{"compound": "LaIr2CdBi2", "space_group": "P-4m2", "method": "PBEsol", "density ρ [g/cc]": 11.99, "energy relative to competing phases [meV/atom]": 207, "D(E_F) [per eV per atom]": 0.73}
{"compound": "Li2NiIn2O5", "space_group": "C2/c", "method": "r2SCAN", "density ρ [g/cc]": 6.14, "energy relative to competing phases [meV/atom]": 20, "atomization energy per atom [eV per atom]": 4.45}